{"compound": "barium yttrium tantalum nitride (BaYTa2N5)", "space_group": "P4/mmm", "method": "HSEsol", "formation energy per atom [eV per atom]": -1.44}
{"compound": "WMo2Si6", "space_group": "C222", "method": "r²SCAN", "volume [Å^3/atom]": 13.3}
{"compound": "FeRh3Al2", "space_group": "P4/mmm", "method": "r²SCAN", "DOS within ~0.2 eV of EF [states/eV per atom]": 0.362, "spin polarisation of the electronic states near the Fermi level [%]": -44.98, "largest atomic spin magnetic moment [Bohr magnetons]": 3.445}
{"compound": "As2O6Sr", "space_group": "P-31m", "method": "PBEsol, with the gap widened to HSE06's", "high-frequency dielectric constant with the band gap corrected to the HSE06 value": 3.1, "static dielectric constant with the band gap corrected to the HSE06 value": 9.8}
{"compound": "C5H8BrIN2OS", "space_group": "P-1", "method": "r²SCAN+rVV10", "ratio of bulk modulus to shear modulus": 2.17, "longitudinal sound velocity [km/s]": 2.96, "transverse acoustic velocity [km/s]": 1.58, "vm [km/s]": 1.76, "characteristic Debye temperature Θ [K]": 225, "minimum lattice thermal conductivity [W m-1 K-1]": 0.62}
{"compound": "potassium lead protactinium telluride (K3Pb2PaTe6)", "space_group": "C2/m", "method": "r²SCAN+rVV10", "3p-projected electron count per K site in the occupied bands": 6.0, "occupied K 3p band center relative to the valence band maximum [eV]": -13.62, "6s-projected electron count per Pb site in the occupied bands": 2.0, "occupied Pb 6s band center relative to the valence band maximum [eV]": -6.94, "6p-projected electron count per Pb site in the occupied bands": 1.7, "6d-projected electron count per Pa site in the occupied bands": 2.8}
{"compound": "Br2Cl4K2U", "space_group": "C2/m", "method": "r²SCAN+U", "magnetization M [μ_B/atom]": 0.22}
{"compound": "barium platinum zirconium oxide (Ba2PtZrO6)", "space_group": "Fm-3m", "system": "O vacancy defect, growth conditions giving the lowest defect formation energy", "method": "r²SCAN with HSE06 band edges", "remark": "further charges may be stable", "defect formation enthalpy with the Fermi energy at midgap [eV]": 1.79}
{"compound": "rubidium lithium plutonium bromide (Rb2LiPuBr6)", "space_group": "P21/c", "method": "r²SCAN+U", "mean Bader charge on rubidium atoms [e]": 0.87, "mean Bader charge on lithium atoms [e]": 0.92, "mean Bader charge on plutonium atoms [e]": 1.94, "mean Bader charge on bromine atoms [e]": -0.77}
{"compound": "rhombohedral tricalcium silicate", "system": "-0.5% axial strain in the [0001] direction", "method": "r²SCAN", "energy relative to the unstrained structure [meV atom⁻¹]": 0.158, "uniaxial stress σ (positive in tension) [GPa]": -0.740}
{"compound": "CaPdAgSn2 intermetallic", "space_group": "C2", "method": "optB88-vdW", "remark": "doubtful: it includes the strain energy of another functional's geometry", "formation energy per atom [eV per atom]": -0.44}
{"compound": "WAl intermetallic", "space_group": "Fd-3m", "method": "r²SCAN", "closest W–Al contact distance [angstrom]": 2.69, "distance between nearest tungsten atoms [angstrom]": 2.69}